DFT results

When CNbSnTi (space group P$\bar{3}$m1, #164) is calculated with r²SCAN, the electronic density of states at the Fermi level N(E$_{F}$) is 0.45 per eV per atom. We ran r²SCAN on CPRu$_{2}$Sm (space group Cmcm, #63) and found that its electronic density of states at the Fermi level N(E$_{F}$) is 0.30 per eV per atom. We ran r²SCAN on Dy$_{5}$Ni$_{2}$Sb (space group I4/mcm, #140) and found that its electronic density of states at the Fermi level N(E$_{F}$) is 0.76 per eV per atom. We ran r2SCAN+rVV10 on Sb$_{3}$Te (space group Cmcm, #63) and found that its electronic density of states at the Fermi level N(E$_{F}$) is 0.48 per eV per atom.